Crystal; Space group; Method; Result
Pnma BaH2(100) on Pbam PbZrO3(100); -; r2SCAN+rVV10 with HSE06 band edges; "valence offset (film less substrate) 0.51 eV; conduction offset (film less substrate) 0.86 eV"
Au3ZnGa; P21/m; r²SCAN; "field gradient Vzz (Zn) 5.30 ×10²¹ V/m²; field gradient's asymmetry (Zn) 0.12; quadrupole coupling size (Zn) 15.6 MHz; highest NQR line (Zn) 4.68 MHz; field gradient Vzz (Ga) 5.30 ×10²¹ V/m²; field gradient's asymmetry (Ga) 0.84"